Computed values

glassy Al–Si–Hf–Mg–O (12.2 at.% Al, 11.4 at.% Si, 8.8 at.% Hf, 4.4 at.% Mg and 63.2 at.% O) was studied in r2SCAN (remark: a learned potential made the glass), where its static dielectric constant ε<sub>0</sub> equals 9.478.

glassy Si–B–Al–O (13.4 at.% Si, 13.1 at.% B, 10.8 at.% Al and 62.7 at.% O) was studied in r2SCAN (remark: a learned potential made the glass), where its static dielectric constant ε<sub>0</sub> equals 4.81.

Within r2SCAN, glassy Ba–B–Al–O (15.1 at.% Ba, 14.2 at.% B, 13.8 at.% Al and 57 at.% O) (remark: a learned potential made the glass) is found to have a static dielectric constant ε<sub>0</sub> of 9.765.

Within r2SCAN, glassy Ba–Hf–Zr–O (20 at.% Ba, 13.6 at.% Hf, 6.4 at.% Zr and 60 at.% O) (remark: a learned potential made the glass) is found to have a static dielectric constant ε<sub>0</sub> of 16.6.